Simulation summary

* TlTaS2 (P-6m2): vdW-DF-cx net moment 0.0 μB per atom
* Ba2CuWO6 (I4/mmm): DFT (r2SCAN) net moment 0.0 μB per atom
* NaCl-type YSe: r2SCAN+rVV10 net moment 0.0 μB per atom
* GdVWO6 (P21): DFT (r2SCAN) net moment 0.0 μB per atom